Computed values

DFT-r2SCAN predicts that Ba2CrNpS6 (C2/m) has a DOS-weighted average of E − E$_{VBM}$ over occupied Np 5f states of -1.26 eV, a S 3p electron count per atom (filled states) of 4.8 and a DOS-weighted average of E − E$_{VBM}$ over occupied S 3p states of -2.26 eV.
r²SCAN+rVV10 predicts that Pb$_4$HgCl$_8$ (#12) has a DOS-weighted average of E − E$_{VBM}$ over occupied Cl 3p states of -2.31 eV.
r²SCAN+rVV10 gives CrSnS$_3$ (#148) a DOS-weighted average of E − E$_{VBM}$ over occupied S 3p states of -3.25 eV.
r²SCAN+rVV10 gives Tl$_2$CuMgCl$_5$ (#36) a DOS-weighted average of E − E$_{VBM}$ over occupied Cl 3p states of -4.20 eV.
r²SCAN+rVV10 gives RbBiMgTe$_3$ (#11) a DOS-weighted average of E − E$_{VBM}$ over occupied Te 5s states of -10.04 eV, a Te 5p electron count per atom (filled states) of 4.8 and a DOS-weighted average of E − E$_{VBM}$ over occupied Te 5p states of -1.50 eV.
r²SCAN+rVV10 predicts that Cs$_2$KPmCl$_6$ (#14) has a DOS-weighted average of E − E$_{VBM}$ over occupied Cl 3p states of -0.66 eV.
r²SCAN+U gives CsSrNpBr6 (P-31c) a DOS-weighted average of E − E$_{VBM}$ over occupied Br 4p states of -2.27 eV.
r²SCAN+rVV10 gives Rb$_2$GeBr$_5$Cl (#107) a DOS-weighted average of E − E$_{VBM}$ over occupied Br 4p states of -1.53 eV, a Cl 3p electron count per atom (filled states) of 5.5 and a DOS-weighted average of E − E$_{VBM}$ over occupied Cl 3p states of -2.13 eV.
r²SCAN+U gives Cs4UBr7 (C2/m) a DOS-weighted average of E − E$_{VBM}$ over occupied Br 4p states of -2.84 eV.
r²SCAN+rVV10 gives CeHIBr (#164) a DOS-weighted average of E − E$_{VBM}$ over occupied I 5p states of -2.91 eV, a Br 4p electron count per atom (filled states) of 5.3 and a DOS-weighted average of E − E$_{VBM}$ over occupied Br 4p states of -3.77 eV.
r²SCAN+rVV10 gives KLaMnTe$_3$ (#63) a DOS-weighted average of E − E$_{VBM}$ over occupied Mn 3d states of -2.85 eV, a Te 5s electron count per atom (filled states) of 1.8, a DOS-weighted average of E − E$_{VBM}$ over occupied Te 5s states of -10.04 eV, a Te 5p electron count per atom (filled states) of 4.8 and a DOS-weighted average of E − E$_{VBM}$ over occupied Te 5p states of -1.57 eV.
r²SCAN+rVV10 predicts that Rb$_2$TaBr$_4$Cl$_2$ (#12) has a DOS-weighted average of E − E$_{VBM}$ over occupied Cl 3p states of -4.54 eV.
r²SCAN+rVV10 gives RbBaPaSe$_4$ (#107) a DOS-weighted average of E − E$_{VBM}$ over occupied Pa 5f states of -1.33 eV, a Se 4p electron count per atom (filled states) of 4.7 and a DOS-weighted average of E − E$_{VBM}$ over occupied Se 4p states of -1.76 eV.
r²SCAN+U predicts that AgCoPuCl$_6$ (#163) has a DOS-weighted average of E − E$_{VBM}$ over occupied Pu 5f states of -0.55 eV, a Cl 3p electron count per atom (filled states) of 5.5 and a DOS-weighted average of E − E$_{VBM}$ over occupied Cl 3p states of -2.93 eV.
r²SCAN+rVV10 predicts that K$_2$Sn$_3$Br$_8$ (#12) has a DOS-weighted average of E − E$_{VBM}$ over occupied Br 4p states of -2.17 eV.
r²SCAN+rVV10 gives HgGeS$_3$ (#2) a DOS-weighted average of E − E$_{VBM}$ over occupied S 3p states of -2.39 eV.